Ta2NbN3 [P-62c] | PBEsol | volume of the unit cell: 134.8 Å³ | number of formula units Z: 2
LiAgF4 [P21/c] | PET-MAD-S 1.6 (machine-learned potential) | volume of the unit cell (Z = 4): 311.4 Å³